* MgAl₂SnAs₄ [I4̄2m, no. 121]: HSE06 volume of the unit cell 401.9 Å³, number of formula units Z 2
* TiGe [F4̄3m, no. 216]: MACE-MPA-0 (machine-learned potential) volume of the unit cell (8 atoms) 206.2 Å³, volume per atom 25.78 Å³
* CaY₂Pd₃Al₃ [Amm2, no. 38]: r²SCAN volume of the unit cell 359.6 Å³, number of formula units Z 2
* TaHf₂Cr₄Mo [Pmmm, no. 47]: MACE-MPA-0 (machine-learned potential) volume of the unit cell 123.7 Å³, number of formula units Z 1
* NaSr₂O₆I [Fm3̄m, no. 225]: r²SCAN volume of the unit cell (Z = 4) 532.8 Å³
* Li₂Cu₃Ge [R3̄m, no. 166]: r²SCAN+rVV10 volume of the unit cell (hexagonal axes) 245.2 Å³, number of formula units Z 3, volume per atom 13.62 Å³
* CdZnTe₂ [Pna2₁, no. 33]: HSE06 volume of the unit cell (16 atoms) 511.8 Å³
* In₂GaP₃ [Cm, no. 8]: MACE-MPA-0 (machine-learned potential) volume of the unit cell (Z = 4) 592.8 Å³
* CaZn₃O₄ [P4̄3m, no. 215]: PET-OMAD-S (machine-learned potential) volume of the unit cell 103.4 Å³, number of atoms in the cell 8
* Ag₂Ga₂Se₃S [C2, no. 5]: r²SCANh volume of the unit cell 381.4 Å³, number of formula units Z 2
* Y₃Ga₅O₁₂ (yttrium gallium garnet) [Ia3̄d, no. 230]: r²SCANh volume of the unit cell (160 atoms) 1838 Å³
* AlIn₃AsSb₃ [R3m, no. 160]: PET-OMat-S (machine-learned potential) volume of the unit cell (hexagonal axes) 793.0 Å³, number of atoms in the cell 24
* SrCuBi [R3m]: PBEsol volume of the unit cell (hexagonal axes) 494.9 Å³, number of formula units Z 6
* AgCuCdGeSeS₃ [P1, no. 1]: HSE06 volume of the unit cell (Z = 1) 179.0 Å³
* PbSi7C8 [P3m1]: PET-OMat-S (machine-learned potential) volume of the unit cell (16 atoms) 182.0 Å³, volume per atom 11.37 Å³
* MgCN₂ (magnesium cyanamide) [R3̄m, no. 166]: HSE06 volume of the unit cell (hexagonal axes, Z = 3) 130.9 Å³, volume per atom 10.91 Å³